Calculated properties

Q: What does Stillinger-Weber (force field) give for rhombohedral Hg4ZnSe2Te3 [R3m, no. 160]?
A: The conventional cell volume (hexagonal axes) is 903.3 Å³ and the number of atoms in the cell is 30.

Task: estimate the HSEsol result for Zr8Fe3Ni [P422].
Answer: volume of the unit cell (12 atoms) 216.8 Å³